Computed values

Within DFT (r2SCAN), N3 Sc1 Y2 (space group P-3m1, #164) is found to have a net magnetic moment of 0.00 μB/formula unit. As14 Cs8 Mo1 S4 (space group C2, #5) was studied in r2SCAN+rVV10, where its net magnetic moment equals 0.00 μB/formula unit. Within HSEsol, SiSBr2 (space group C2/c) is found to have a net magnetic moment of 0.00 μB/formula unit. Fe1 Li2 O14 P4 V1 (space group P1, #1) was studied in r2SCAN+U, where its net magnetic moment equals 3.00 μB/formula unit.